Simulation summary

[r2SCAN] Na3Ca2PuO6 [C2/m]: magnitude of the spin contribution to the plutonium magnetic moment in the presence of SOC = 2.56 μ_B